KRbH2 [P4/mmm] / r²SCAN / conventional cell volume: 83.59 Å³ / number of formula units Z: 1 / volume per atom: 20.90 Å³
Heusler Pd2SnZr / PET-OMATPES (a learned potential that was trained on r2SCAN), at its own relaxed structure and not DFT's / conventional cell volume (16 atoms): 288.0 Å³
InN2Sc [P4/mmm] / GGA-PBE / conventional cell volume: 49.34 Å³ / number of formula units Z: 1
CdZn5S6 [R3] / Stillinger-Weber (force field) / conventional cell volume (hexagonal axes): 742.1 Å³ / number of atoms in the cell: 36 / volume per atom: 20.61 Å³
diamond cubic Si [Fd-3m] / LAK / conventional cell volume (8 atoms): 162.9 Å³
B2 LuMg / r²SCAN / conventional cell volume (Z = 1): 51.38 Å³ / volume per atom: 25.69 Å³
AlAsGaSb [R3m] / GGA-PBEsol / conventional cell volume (hexagonal axes, 12 atoms): 309.1 Å³
Ca2HfP4Ta [P2/m] / r²SCAN / conventional cell volume: 160.1 Å³ / number of atoms in the cell: 8 / volume per atom: 20.01 Å³
AgAu8Co7O16 [P-3m1] / r2SCAN+U / conventional cell volume (Z = 1): 362.9 Å³
CrF3·2H2O [P2_1/c] / r2SCAN+U+rVV10 / conventional cell volume (40 atoms): 341.6 Å³
MnCuGa2 [P4/mmm] / MACE-MPA-0 (machine-learned potential) / conventional cell volume (4 atoms): 54.64 Å³
Hg6SSe5 [P3m1] / vdW-DF-cx / conventional cell volume: 355.1 Å³ / number of atoms in the cell: 12
Ru4TeSe7 [Pm] / r2SCAN+rVV10 / conventional cell volume: 225.7 Å³ / number of atoms in the cell: 12
disodium peroxide [Immm] / CHGNet 0.3.0 (machine-learned potential) / conventional cell volume: 107.2 Å³ / number of atoms in the cell: 8
NO2F [P21/c] / r2SCAN+rVV10 / conventional cell volume: 209.6 Å³ / number of atoms in the cell: 16
mercuric bromoiodide [Pmmn] / r2SCAN+rVV10 / conventional cell volume (Z = 2): 217.0 Å³